Calculated properties

## (POCl3)(Cl2) in Pc
r²SCAN+D4 results
cell volume V: 378.7 Å³
number of atoms in the cell: 14
volume per atom: 27.05 Å³

## Sc4NiCu3 in P4/mmm
PBEsol results
unit cell volume: 129.6 Å³
number of formula units Z: 1

## LiMgAgSn in F-43m
PBEsol results
conventional cell volume (16 atoms): 293.6 Å³

## Mn4GeP in Pnma
r2SCAN results
volume of the conventional unit cell (Z = 4): 333.4 Å³
volume per atom: 13.89 Å³